Calculated properties

r2SCAN with HSE06 band edges run on AgCuGa2O4 in No. 187, O self-interstitial (O_i) finished: emission linewidth at 300 K for electron capture by the +1 charge state = 0.36 eV